Computed values

Q: What does r2SCAN give for La2Ni2I (Ama2)?
A: The volume of the conventional unit cell is 527.2 Å³ and the number of atoms in the cell is 20.

Q: What does MACE-MPA-0+D3(BJ) (machine-learned potential) give for PtS$_{2}$ (platinum disulfide) (Fd$\bar{3}$m, no. 227)?
A: The unit cell volume (Z = 16) is 951.5 Å³.